Task: estimate the r2SCAN+rVV10 result for amorphous Sb16S84 (remark: a learned potential made the glass).
Answer: ε(0) 9.38

Q: What does r2SCAN give for silicon aluminum boron oxide glass (Al/(Si+Al+B) = 0.16, B/(Si+Al+B) = 0.05) (remark: a learned potential made the glass)?
A: The εs is 4.267.